Simulation summary

## strontium gallium oxide (Sr3Ga4O9) in P-1, triclinic
HSE06+D3 results
net magnetic moment: 0.00 μB per formula unit

## yttrium nickel silicide (YNi3Si2) in C2/m, monoclinic
r²SCAN results
remark: the magnetic order is undecided
net magnetic moment: 0.31 μB per formula unit

## K2VF5·H2O in C2/c, monoclinic
r2SCAN+U results
remark: the magnetic order is undecided
net magnetic moment: 2.00 μB per formula unit

## CoWO3(SeO4) in Pmmn, orthorhombic
r2SCAN+U+rVV10 results
net magnetic moment: 0.00 μB per formula unit

## titanium platinum silicide (TiPtSi) in P-62m, hexagonal
r²SCAN results
net magnetic moment: 0.00 μB per formula unit

## Tl3NpI2Br6 in C2/m, monoclinic
r2SCAN+U results
net magnetic moment: 0.00 μB per formula unit

## Te2S3 in Pnma, orthorhombic
r2SCAN+rVV10 results
net magnetic moment: 0.00 μB per formula unit

## Sr8H8I5Br3 in Pm, monoclinic
r2SCAN+rVV10 results
net magnetic moment: 0.00 μB per formula unit

## MnCo2Ga5 in R-3m
r²SCAN results
net magnetic moment: 1.61 μB per formula unit

## rubidium germanium tribromide in P2_13, cubic
r2SCAN+rVV10 results
net magnetic moment: 0.00 μB per formula unit

## AgSn4(PO4)6 in P-1, triclinic
r²SCAN results
net magnetic moment: 1.00 μB per formula unit

## NiSbO(PO4) in P212121
r2SCAN+U+rVV10 results
net magnetic moment: 0.00 μB per formula unit

## chromium manganese boride (CrMnB8) in P2/m, monoclinic
GGA-PBEsol results
net magnetic moment: 0.54 μB per formula unit

## Y-Zn-Ga compound Y4Zn3Ga in Pmm2, orthorhombic
r²SCAN results
remark: the magnetic order is undecided
net magnetic moment: 1.73 μB per formula unit

## YAl3I12 in R3c
r2SCAN+rVV10 results
net magnetic moment: 0.00 μB per formula unit

## PaNSe in R-3m, rhombohedral
r2SCAN+rVV10 results
net magnetic moment: 0.00 μB per formula unit

## copper palladium oxide (CuPdO2) in Pmna, orthorhombic
r2SCAN+U results
net magnetic moment: 0.00 μB per formula unit

## gadolinium copper oxide in I4/mmm, tetragonal
LDA results
remark: other calculations of this phase find no net moment
net magnetic moment: 13.97 μB per formula unit

## Y2C3 in I-43d
r²SCAN results
net magnetic moment: 0.00 μB per formula unit

## iron cobalt phosphide (Fe2CoP6) in P2/m, monoclinic
r²SCAN results
remark: the magnetic order is undecided
net magnetic moment: 0.59 μB per formula unit

## potassium indium phosphide (K3InP2) in Ibam, orthorhombic
r²SCAN results
net magnetic moment: 0.00 μB per formula unit

## Ba3MnRhO6 in C2/c
PBE+U results
net magnetic moment: 0.00 μB per formula unit

## scandium silver telluride (Sc6AgTe2) in Pnma, orthorhombic
r²SCAN results
net magnetic moment: 0.78 μB per formula unit

## CrNi5 in P4/mmm
HSE results
remark: another spin order may be lower
net magnetic moment: 6.25 μB per formula unit